Simulation summary

We ran DFT-r2SCAN on Pt12CuZn3 in P4/mmm and found that its Re(ε) at 633 nm is -13 and its imaginary permittivity ε″ at 633 nm is 22. When TiPt12In3 in P4/mmm is calculated with DFT-r2SCAN, the Re(ε) at 633 nm is 2.2 and the imaginary permittivity ε″ at 633 nm is 45. When Pt8Cu2Al in C2/m is calculated with DFT-r2SCAN, the Re(ε) at 633 nm is -15 and the imaginary permittivity ε″ at 633 nm is 30. When CoRh3 in Pm-3m is calculated with DFT-r2SCAN, the Re(ε) at 633 nm is -25 and the imaginary permittivity ε″ at 633 nm is 31. When Y2Au4ZnAl3 in P-4m2 is calculated with DFT-r2SCAN, the Re(ε) at 633 nm is -10 and the imaginary permittivity ε″ at 633 nm is 9.7. We ran DFT-r2SCAN on LaCu3Al2 in Cmcm and found that its Re(ε) at 633 nm is 1.1 and its imaginary permittivity ε″ at 633 nm is 20. We ran DFT-r2SCAN on Mg3Zn4Ga4 in Immm and found that its Re(ε) at 633 nm is 5.7 and its imaginary permittivity ε″ at 633 nm is 54. We ran DFT-r2SCAN on LiCaHg in Cmcm and found that its Re(ε) at 633 nm is -14 and its imaginary permittivity ε″ at 633 nm is 11. We ran DFT-r2SCAN on Nb3B4 in Immm and found that its Re(ε) at 633 nm is 1.2 and its imaginary permittivity ε″ at 633 nm is 18. When MgPdIn in I4mm is calculated with DFT-r2SCAN, the Re(ε) at 633 nm is -6.1 and the imaginary permittivity ε″ at 633 nm is 18. We ran r²SCAN+rVV10 on YB in Cmcm and found that its Re(ε) at 633 nm is -2.1 and its imaginary permittivity ε″ at 633 nm is 11. When Sc6PdAs2S3 in C2/m is calculated with DFT-r2SCAN, the Re(ε) at 633 nm is 2.3 and the imaginary permittivity ε″ at 633 nm is 8.4. When Au3Sn4As in Cmmm is calculated with DFT-r2SCAN, the Re(ε) at 633 nm is -33 and the imaginary permittivity ε″ at 633 nm is 23. When BaSr2LaSe4 in P2/m is calculated with r²SCAN+rVV10, the Re(ε) at 633 nm is 3.1 and the imaginary permittivity ε″ at 633 nm is 0.56. When Y3Sc2S7 in Cm is calculated with DFT-r2SCAN, the Re(ε) at 633 nm is 4.9 and the imaginary permittivity ε″ at 633 nm is 0.89. When BaCa3Pd in I4mm is calculated with r²SCAN+rVV10, the Re(ε) at 633 nm is -7.1 and the imaginary permittivity ε″ at 633 nm is 8.0.